Computed values

Compound & Space group & Theory & Remark & Result \\
\hline
Tl$_{3}$AsS$_{4}$ & Pnma & r2SCAN+rVV10 & - & unit cell volume (Z = 4) 870.4 Å³ \\
Ti5In2 & P21/m & r²SCAN & - & unit cell volume 516.6 Å³; number of atoms in the cell 28 \\
InSn$_{3}$ & I4/mmm & PET-MAD-S 1.6 (machine-learned potential) & doubtful: it relaxed to a cell whose proportions differ from the given one's by over 8% & unit cell volume 213.7 Å³; number of formula units Z 2 \\
NiOF3 & C2/m & rVV10 & - & unit cell volume 244.0 Å³; number of atoms in the cell 20 \\
CdZn$_{4}$SeTe$_{4}$ & Imm2 & vdW-DF3-opt2 & - & unit cell volume 572.0 Å³; number of formula units Z 2; volume per atom 28.60 Å³ \\
CrB-type vanadium monoboride & Cmcm & WC & - & unit cell volume (Z = 4) 71.74 Å³ \\
CsY2TlTe4 & P-6m2 & PET-OMat-S (machine-learned potential) & - & unit cell volume (Z = 1) 301.0 Å³ \\
A15 Nb$_{3}$Os & Pm-3n & PET-OMat-S (machine-learned potential) & - & unit cell volume 139.1 Å³; number of formula units Z 2 \\